Calculated properties

## FeNiP2S6 (C2)
rev-vdW-DF2 results
remark: other calculations of this phase find no net moment
net moment per formula unit: 2.0 μB

## NbFePt2 (P4/mmm)
r2SCAN+rVV10 results
remark: other calculations of this phase find no net moment
magnetic moment: 1.44 μB/formula unit

## LaGeTaO6 (P312)
DFT-PBE results
magnetic moment per formula unit: 0.00 μB

## zircon-type PrCrO4
r2SCAN+U results
remark: 4f moments left out
magnetic moment: 0.00 μB per formula unit

## FePt3Cu4 (P-1)
DFT-PBEsol results
remark: another spin order may be lower
magnetic moment: 3.15 μB/formula unit

## Tl2PbO2 (Cm)
rev-vdW-DF2 results
net magnetic moment: 0.00 μB per formula unit

## Cu2CdSiO4 (P-3m1)
rVV10 results
magnetic moment: 0.37 μB per formula unit

## BaVNiSb2 (I-4m2)
mBEEF results
remark: another spin order may be lower
total magnetic moment per formula unit: 1.53 μB

## W17FeSi36 (P4/mmm)
DFT (r2SCAN) results
total spin moment: 0.00 μB/formula unit

## Ca2MnV2O8 (C2/m)
r2SCAN+rVV10 results
remark: another spin order may be lower
net moment per formula unit: 5.00 μB

## ScIO5 (P-1)
DFT (r2SCAN) results
total magnetic moment: 0.00 μB per formula unit

## TiAlO3 (R3c)
DFT (r2SCAN) results
remark: another spin order may be lower
total magnetic moment: 1.0 μB per formula unit